Simulation summary

[r2SCAN meta-GGA] Ba solute in Al at 850 K: Gibbs free energy of grain boundary segregation = -2.18 eV, segregation energy at the most favorable site = -3.55 eV, lattice volume expansion per solute atom = 32.8 Å^3
[r2SCAN meta-GGA] Mo solute in Rh at 500 K: Gibbs free energy of grain boundary segregation = -0.164 eV, segregation energy at the most favorable site = -0.175 eV, lattice volume expansion per solute atom = 1.489 Å^3
[r2SCAN meta-GGA] Ir solute in Cu at 800 K: Gibbs free energy of grain boundary segregation = -0.123 eV, segregation energy at the most favorable site = -0.261 eV, lattice volume expansion per solute atom = 3.79 Å^3